crystal, method, remark, result
YPt₃ (100) deposited on Cu₃Sn (001), r2SCAN+rVV10, -, work of separation W_sep 3.26 J/m2; shortest film–substrate distance 2.49 angstrom; contact potential across the interface 0.70 eV
interface between W (110) and B-ended HfB₂ (0001), r2SCAN+rVV10, -, work of separation W_sep 5.88 J/m2; interfacial work of adhesion (bounded above by 2γ of the metal) 5.88 J/m2; contact angle (CA) 60 °; interfacial distance 1.87 angstrom
TiO (001) deposited on Ba₂PCl (0001), r2SCAN+rVV10, this method failed a lab check: work of separation, work of separation W_sep 0.849 J/m2
Fe₂B (001) deposited on PtAl (100), r2SCAN+rVV10, -, work of separation W_sep 3.52 J/m2; shortest film–substrate distance 2.18 angstrom; contact potential across the interface 0.76 eV